First-principles data

Within the study of a defect (r2SCAN, along one configuration coordinate), a silver dopant on a zinc site (AgZn) in O4WZn2 [C2/c] is found to have a defect emission linewidth (FWHM) at T = 300 K of 0.39 eV and a Huang-Rhys factor of the defect of 14.6.
CdInPSe [R3m] was studied in r2SCAN+rVV10, where its sum of the 0 K compliance matrix elements S11 and S12 equals 8.83 1/TPa, its elastic compliance S13 at 0 K equals -3.20 1/TPa and its elastic compliance S33 at 0 K equals 11.5 1/TPa.
IrTlPbH6 [P3m1] was studied in r2SCAN meta-GGA, where its valence-band separation E_v1 − E_v2 equals 0.38 eV.
Sb in place of Si at the interface of MoSi2(110) on Si(001) (1.12×10¹⁴ per cm²) was studied in r2SCAN meta-GGA (remark: an idealized interface; this method failed its lab check), where its energy difference ΔE for Si-site substitution in bulk-like Si, measured from the main interface site equals 0.94 eV, its E(Si site, 7th Si atomic layer) − E(main interface site) equals 0.73 eV, its dopant energy on the Si lattice site in the third Si atomic layer from the interface, relative to the primary interface site equals 0.13 eV, its ΔE (substituting for Si in Si atomic layer 2, relative to the main interface site) equals 0.12 eV, its relative energy when substituting for Si in the first Si atomic layer (main interface site = 0) equals 0.00 eV and its E(Si site, bulk MoSi2) − E(main interface site) equals 2.17 eV.
A bromine dopant on a sulfur site (BrS) in Rb2S2 (rubidium disulfide) [P-62m] (4h site at (1/3, 2/3, 0.18)) was studied in r2SCAN+rVV10 with HSE06 band edges, where its free-to-bound emission linewidth at 300 K (electron capture in charge state 0) equals 0.50 eV.
Within r2SCAN+rVV10, Ta5Te2 [I4/mmm] is found to have an elastic tensor component C11 of 200 GPa, an elastic tensor component C12 of 65.9 GPa, an elastic tensor component C13 of 42.9 GPa, an elastic tensor component C33 of 72.5 GPa, an elastic tensor component C44 of 13.8 GPa and an elastic tensor component C66 of 88.6 GPa.
Ag5Cl8 [C2/m] was studied in r2SCAN+rVV10, where its total magnetic moment per atom equals 0.16 Bohr magnetons per atom.
IrMn3Zr2 [R-3m] was studied in r2SCAN meta-GGA, where its unscreened plasma energy of the conduction electrons equals 3.57 eV, its lowest plasmon energy equals 16.39 eV, its opaque-surface solar absorptance α_sol equals 43 %, its luminous transmittance of a 10 nm thick film equals 19 % and its interband ε_2 averaged over 800–2500 nm equals 32.